| Formula | Symmetry | System | Theory | Remark | Result | experimental value |
|---|---|---|---|---|---|---|
| tetragonal Sc4ZrPd5 | P4/mmm | - | DFT-r2SCAN | - | total magnetic moment per atom 0.07 μ_B/atom | - |
| triclinic Pm6CrSi2S14 | P1 | - | r²SCAN shifted to the HSE06 gap | - | refractive index at 589 nm in a direction 45° from the a axis 2.60; refractive index at 589 nm in a direction 25° from the b axis 2.66; refractive index at 589 nm in a direction 46° from the a axis 2.71 | - |
| monoclinic Sr6BiSb2P | P21/c | - | r²SCAN+rVV10 | - | distance to the convex hull 70 meV/atom; cohesive energy per atom 3.50 eV per atom; calculated density 4.29 g/cm³; E_form (SOC) -1.166 eV per atom | - |
| sphalerite ZnTe(1 0 0) | - | outermost layer half a layer of Zn, subsurface Te, from the bulk band edges | r²SCAN+rVV10 | - | surface ionization energy 5.15 eV | ZnTe (F-43m): surface ionisation energy = 5.79 eV |
| trigonal Y3C2 | P-3m1 | - | r²SCAN+rVV10 | metallic, and in good metals electrons carry most of the heat | carrier thermal conductivity LσT at 300 K calculated with PBEsol 16 W m⁻¹ K⁻¹; Pugh's ratio B/G 1.95; longitudinal acoustic velocity 4.63 km/s; transverse sound velocity 2.55 km/s; mean sound speed 2.85 km/s; Debye temperature 307 K; minimum lattice thermal conductivity κ_min 0.71 W m⁻¹ K⁻¹ | - |
| SrNiN3 | C2/m | - | DFT-r2SCAN | - | electronic part of the relative permittivity (ε_el) 6.85; ionic dielectric constant 4.04; refractive index n 2.62; birefringence magnitude 1.169; reflectivity below the band gap 0.200; α_e 13.4 Å³ per formula unit | - |
| Mn4As3 | C2/m | - | DFT-r2SCAN | - | ⟨V_Bader⟩(Mn) 12.4 Å³; ⟨V_Bader⟩(As) 23.5 Å³ | - |
| tetragonal Ti6RhCu | I4/mmm | - | DFT-PBEsol | - | single-crystal elastic constant C33 168.9 GPa; single-crystal elastic constant C44 89.44 GPa; Poisson's ratio (Hill) 0.314; speed of sound (longitudinal, polycrystalline) 6.002 km/s; isotropic aggregate V_S 3.125 km/s; Debye temperature (elastic) 419.7 K | - |
| hexagonal Y3RhSn3Ge2 | P-62m | - | DFT-HSE06 | - | calculated band gap 0.00 eV | - |
| tetragonal BaCu2O2 | I41/amd | - | DFT-r2SCAN | - | average linear CTE at 100 K 6.9 ppm/°C; average linear CTE at 200 K 9.3 ppm/°C; average linear CTE at 300 K 10.4 ppm/°C; average linear CTE at 400 K 10.8 ppm/°C; average linear CTE at 500 K 11.1 ppm/°C; average linear CTE at 700 K 11.4 ppm/°C | - |
| rhombohedral Li3Nb3MoRu4Ge4 | R3m | temperature: 300 | Boltzmann equation in r²SCAN | - | average lattice thermal conductivity at 300 K (r2SCAN) 18.1 W m⁻¹ K⁻¹; 300 K lattice thermal conductivity (LTC) in the lowest-κ direction from r2SCAN Boltzmann transport calculations 14.63 W m⁻¹ K⁻¹; r2SCAN Boltzmann-transport lattice thermal conductivity anisotropy (highest/lowest direction) at 300 K 1.35; r2SCAN Boltzmann-equation mean phonon linewidth relative to frequency at 300 K 0.31 %; wave-like tunneling fraction of the lattice thermal conductivity at 300 K from the Boltzmann transport equation with r2SCAN 1.17 % | - |
| monoclinic K4P2S6 | P21/c | - | r²SCAN+rVV10 | - | average volume per atom 26.9 Å^3/atom | - |